DFT results

When NaYCd2Te2Se2 (P-3m1) is calculated with r2SCAN+rVV10, the total magnetic moment is 0.00 μB/formula unit.
We ran r2SCAN+rVV10 on ScAlNb2Te6 (P-3m1) and found that its total magnetic moment is 0.00 μB/formula unit.
We ran PBEsol on Y4Ti4Ga3Ge (I4mm) (remark: doubtful) and found that its total magnetic moment is 0.30 μB/formula unit.
We ran PBEsol on Mn2PtB2 (Cmmm) (remark: doubtful: it relaxed to a cell whose proportions differ from the given one's by over 8%; other calculations of this phase find no net moment) and found that its total magnetic moment is 3.92 μB/formula unit.
When AuAgCo2In2 (P3m1) is calculated with PBEsol (remark: another spin order may be lower), the total magnetic moment is 1.49 μB/formula unit.
When K2V4O9 (I-4) is calculated with r2SCAN+U, the total magnetic moment is 0.00 μB/formula unit.
We ran r2SCAN+rVV10 on Ti2SnO5 (I4mm) and found that its total magnetic moment is 0.00 μB/formula unit.
When Ca5Sb2Te2 (Cmce) is calculated with r2SCAN, the total magnetic moment is 0.00 μB/formula unit.